First-principles data

PdCs₂I₆ in I4/mmm by DFT (PBE) -> conventional cell volume 794.2 Å³, number of atoms in the cell 18
Cd₃ZnLi₄P₄ in P4̄3m by DFT (PBE) -> unit-cell volume 220.0 Å³, number of atoms in the cell 12, volume per atom 18.33 Å³
Cs3LaIn2S6 in Cm by r2SCAN meta-GGA -> cell volume V (Z = 2) 694.3 Å³
Al₂Fe₂Y in I4/mmm by mBEEF -> cell volume V (10 atoms) 168.0 Å³, volume per atom 16.80 Å³